First-principles data

SnGeMoO6 (P42nm, tetragonal) by r2SCAN -> u_rms of Sn along c at 298 K 0.049 Å, rms vibrational amplitude of tin in a direction perpendicular to c at 298 K 0.056 Å, u_rms of Ge along c at 298 K 0.051 Å, rms vibrational amplitude of germanium in a direction perpendicular to c at 298 K 0.057 Å, u_rms of Mo along c at 298 K 0.048 Å, rms vibrational amplitude of molybdenum in a direction perpendicular to c at 298 K 0.054 Å
MgSO4 (Pnma, orthorhombic) by r2SCAN -> rms vibrational amplitude of O in the a direction at 298 K 0.096 Å, u_rms(O) along b at 298 K 0.099 Å, u_rms of O along c at 298 K 0.097 Å
Hf2ON2 (I4/mmm, tetragonal) by r2SCAN -> u_rms of Hf along c at 298 K 0.067 Å, rms vibrational amplitude of hafnium in a direction perpendicular to c at 298 K 0.062 Å, u_rms of O along c at 298 K 0.073 Å, rms vibrational amplitude of oxygen in a direction perpendicular to c at 298 K 0.137 Å, u_rms of N along c at 298 K 0.096 Å, rms vibrational amplitude of nitrogen in a direction perpendicular to c at 298 K 0.066 Å
beta-GaTe by r2SCAN+rVV10 -> u_rms of Ga along c at 298 K 0.131 Å, rms vibrational amplitude of gallium in a direction perpendicular to c at 298 K 0.125 Å, u_rms of Te along c at 298 K 0.136 Å, rms vibrational amplitude of tellurium in a direction perpendicular to c at 298 K 0.115 Å